{"formula": "Ba2IrZn2", "sg": "C2/m", "xc": "r2SCAN meta-GGA", "per-atom electron population of the occupied Ba(5p) states": 6.0, "centre of gravity of the occupied Ba 5p states with respect to the Fermi energy [eV]": -13.91, "per-atom electron population of the occupied Ir(5d) states": 8.8, "centre of gravity of the occupied Ir 5d states with respect to the Fermi energy [eV]": -1.93, "per-atom electron population of the occupied Zn(3d) states": 10, "centre of gravity of the occupied Zn 3d states with respect to the Fermi energy [eV]": -7.32}
{"formula": "CoPd₃", "sg": "I4/mmm, tetragonal", "xc": "r2SCAN meta-GGA", "per-atom electron population of the occupied Co(3d) states": 7.5, "centre of gravity of the occupied Co 3d states with respect to the Fermi energy [eV]": -2.89, "per-atom electron population of the occupied Pd(4d) states": 9.3, "centre of gravity of the occupied Pd 4d states with respect to the Fermi energy [eV]": -2.83}
{"formula": "Na2TlInS4", "sg": "P2/m", "xc": "r2SCAN meta-GGA", "per-atom electron population of the occupied S(3p) states": 4.8, "centre of gravity of the occupied S 3p states with respect to the top of the valence band [eV]": -1.64}
{"formula": "Ba₄InIr₃O₁₂", "sg": "C2/m, monoclinic", "xc": "r2SCAN meta-GGA", "per-atom electron population of the occupied Ba(5p) states": 5.9, "centre of gravity of the occupied Ba 5p states with respect to the Fermi energy [eV]": -12.06, "per-atom electron population of the occupied In(5s) states": 0.5, "centre of gravity of the occupied In 5s states with respect to the Fermi energy [eV]": -7.27, "per-atom electron population of the occupied In(5p) states": 0.7, "centre of gravity of the occupied In 5p states with respect to the Fermi energy [eV]": -5.13}
{"formula": "BaPtSb", "sg": "I4₁md, tetragonal", "xc": "r2SCAN+rVV10", "per-atom electron population of the occupied Sb(5p) states": 4.0, "centre of gravity of the occupied Sb 5p states with respect to the Fermi energy [eV]": -2.67}
{"formula": "KZnPO4", "sg": "Pna21", "xc": "r2SCAN meta-GGA", "per-atom electron population of the occupied O(2p) states": 5.2, "centre of gravity of the occupied O 2p states with respect to the top of the valence band [eV]": -2.54}
{"formula": "Li₂PtH₆", "sg": "Fm3̄m, cubic", "xc": "r2SCAN meta-GGA", "per-atom electron population of the occupied Pt(5d) states": 8.8, "centre of gravity of the occupied Pt 5d states with respect to the top of the valence band [eV]": -2.90, "per-atom electron population of the occupied H(1s) states": 1.3, "centre of gravity of the occupied H 1s states with respect to the top of the valence band [eV]": -2.54}
{"formula": "V₂O₅", "sg": "C2/m, monoclinic", "xc": "r2SCAN meta-GGA", "per-atom electron population of the occupied V(3d) states": 2.9, "centre of gravity of the occupied V 3d states with respect to the top of the valence band [eV]": -3.25, "per-atom electron population of the occupied O(2p) states": 4.7, "centre of gravity of the occupied O 2p states with respect to the top of the valence band [eV]": -2.34}
{"formula": "CuZnGa3", "sg": "P-1", "xc": "r2SCAN meta-GGA", "per-atom electron population of the occupied Cu(3d) states": 9.7, "centre of gravity of the occupied Cu 3d states with respect to the Fermi energy [eV]": -3.48, "per-atom electron population of the occupied Zn(3d) states": 9.9, "centre of gravity of the occupied Zn 3d states with respect to the Fermi energy [eV]": -7.95, "per-atom electron population of the occupied Ga(4s) states": 1.1, "centre of gravity of the occupied Ga 4s states with respect to the Fermi energy [eV]": -7.17}
{"formula": "Hf₂CoCuGe₂", "sg": "P3m1, trigonal", "xc": "r2SCAN meta-GGA", "per-atom electron population of the occupied Ge(4s) states": 1.3, "centre of gravity of the occupied Ge 4s states with respect to the Fermi energy [eV]": -10.07, "per-atom electron population of the occupied Ge(4p) states": 3.2, "centre of gravity of the occupied Ge 4p states with respect to the Fermi energy [eV]": -4.06}
{"formula": "La₃Rh₇P₄", "sg": "C2/m, monoclinic", "xc": "r2SCAN meta-GGA", "per-atom electron population of the occupied P(3p) states": 3.5, "centre of gravity of the occupied P 3p states with respect to the Fermi energy [eV]": -4.56}
{"formula": "NaCr₃Se₃", "sg": "P6₃/m, hexagonal", "xc": "r2SCAN meta-GGA", "per-atom electron population of the occupied Cr(3d) states": 4.9, "centre of gravity of the occupied Cr 3d states with respect to the top of the valence band [eV]": -1.68, "per-atom electron population of the occupied Se(4p) states": 4.8, "centre of gravity of the occupied Se 4p states with respect to the top of the valence band [eV]": -3.23}
{"formula": "TlMoO₂F₃", "sg": "Imma, orthorhombic", "xc": "r2SCAN+rVV10", "per-atom electron population of the occupied Tl(6s) states": 1.9, "centre of gravity of the occupied Tl 6s states with respect to the top of the valence band [eV]": -1.64, "per-atom electron population of the occupied Tl(6p) states": 0.4, "centre of gravity of the occupied Tl 6p states with respect to the top of the valence band [eV]": -3.32, "per-atom electron population of the occupied Mo(4d) states": 3.3, "centre of gravity of the occupied Mo 4d states with respect to the top of the valence band [eV]": -4.21}
{"formula": "Na4CuPu3S8", "sg": "R-3m", "xc": "r2SCAN meta-GGA", "per-atom electron population of the occupied Cu(3d) states": 9.7, "centre of gravity of the occupied Cu 3d states with respect to the Fermi energy [eV]": -1.64, "per-atom electron population of the occupied Pu(6d) states": 2.2, "per-atom electron population of the occupied Pu(5f) states": 5.1, "centre of gravity of the occupied Pu 5f states with respect to the Fermi energy [eV]": -1.42, "per-atom electron population of the occupied S(3p) states": 4.7}
{"formula": "PaNbO₅", "sg": "P222₁, orthorhombic", "xc": "r2SCAN meta-GGA", "per-atom electron population of the occupied O(2p) states": 4.7, "centre of gravity of the occupied O 2p states with respect to the top of the valence band [eV]": -2.24}
{"formula": "MgMnO(PO₄)", "sg": "Cc, monoclinic", "xc": "r2SCAN+U", "per-atom electron population of the occupied Mn(3d) states": 4.9, "centre of gravity of the occupied Mn 3d states with respect to the top of the valence band [eV]": -3.45, "per-atom electron population of the occupied P(3p) states": 1.0, "centre of gravity of the occupied P 3p states with respect to the top of the valence band [eV]": -6.34, "per-atom electron population of the occupied O(2p) states": 5.1, "centre of gravity of the occupied O 2p states with respect to the top of the valence band [eV]": -3.83}
{"formula": "NbPt₂", "sg": "Immm, orthorhombic", "xc": "r2SCAN meta-GGA", "per-atom electron population of the occupied Nb(4d) states": 4.1, "centre of gravity of the occupied Nb 4d states with respect to the Fermi energy [eV]": -2.96, "per-atom electron population of the occupied Pt(5d) states": 8.9, "centre of gravity of the occupied Pt 5d states with respect to the Fermi energy [eV]": -3.76}
{"formula": "LaNi₅In", "sg": "P6₃/mmc, hexagonal", "xc": "r2SCAN meta-GGA", "per-atom electron population of the occupied La(5d) states": 2.6, "centre of gravity of the occupied La 5d states with respect to the Fermi energy [eV]": -2.86, "per-atom electron population of the occupied La(4f) states": 0.2, "centre of gravity of the occupied La 4f states with respect to the Fermi energy [eV]": -1.75, "per-atom electron population of the occupied Ni(3d) states": 8.8, "centre of gravity of the occupied Ni 3d states with respect to the Fermi energy [eV]": -1.82}
{"formula": "Zr3Bi", "sg": "P4/mmm", "xc": "r2SCAN meta-GGA", "per-atom electron population of the occupied Zr(4d) states": 3.2, "centre of gravity of the occupied Zr 4d states with respect to the Fermi energy [eV]": -1.51, "per-atom electron population of the occupied Bi(6s) states": 1.6, "centre of gravity of the occupied Bi 6s states with respect to the Fermi energy [eV]": -11.89, "per-atom electron population of the occupied Bi(6p) states": 3.6, "centre of gravity of the occupied Bi 6p states with respect to the Fermi energy [eV]": -3.81}
{"formula": "Ag6Au2Ga", "sg": "C2/m", "xc": "r2SCAN meta-GGA", "per-atom electron population of the occupied Ag(4d) states": 9.9, "centre of gravity of the occupied Ag 4d states with respect to the Fermi energy [eV]": -4.75, "per-atom electron population of the occupied Au(5d) states": 9.7, "centre of gravity of the occupied Au 5d states with respect to the Fermi energy [eV]": -4.69, "per-atom electron population of the occupied Ga(4s) states": 1.4, "centre of gravity of the occupied Ga 4s states with respect to the Fermi energy [eV]": -6.75}
{"formula": "AgAuSbTe₃", "sg": "P2₁/m, monoclinic", "xc": "r2SCAN+rVV10", "per-atom electron population of the occupied Ag(4d) states": 9.8, "centre of gravity of the occupied Ag 4d states with respect to the Fermi energy [eV]": -4.49, "per-atom electron population of the occupied Au(5d) states": 9.6, "centre of gravity of the occupied Au 5d states with respect to the Fermi energy [eV]": -4.60, "per-atom electron population of the occupied Sb(5s) states": 1.9, "centre of gravity of the occupied Sb 5s states with respect to the Fermi energy [eV]": -9.01}
{"formula": "MgNi9Sb2", "sg": "P4/mmm", "xc": "r2SCAN meta-GGA", "per-atom electron population of the occupied Ni(3d) states": 8.9, "centre of gravity of the occupied Ni 3d states with respect to the Fermi energy [eV]": -2.02, "per-atom electron population of the occupied Sb(5s) states": 1.6, "centre of gravity of the occupied Sb 5s states with respect to the Fermi energy [eV]": -11.00, "per-atom electron population of the occupied Sb(5p) states": 3.5, "centre of gravity of the occupied Sb 5p states with respect to the Fermi energy [eV]": -5.51}
{"formula": "YPtCu", "sg": "P-6m2", "xc": "r2SCAN meta-GGA", "per-atom electron population of the occupied Y(4d) states": 2.0, "centre of gravity of the occupied Y 4d states with respect to the Fermi energy [eV]": -3.04, "per-atom electron population of the occupied Pt(5d) states": 9.1, "centre of gravity of the occupied Pt 5d states with respect to the Fermi energy [eV]": -3.46, "per-atom electron population of the occupied Cu(3d) states": 9.7, "centre of gravity of the occupied Cu 3d states with respect to the Fermi energy [eV]": -3.04}
{"formula": "TiMo", "sg": "Amm2", "xc": "r2SCAN meta-GGA", "per-atom electron population of the occupied Ti(3d) states": 2.9, "centre of gravity of the occupied Ti 3d states with respect to the Fermi energy [eV]": -1.46, "per-atom electron population of the occupied Mo(4d) states": 5.4, "centre of gravity of the occupied Mo 4d states with respect to the Fermi energy [eV]": -2.08}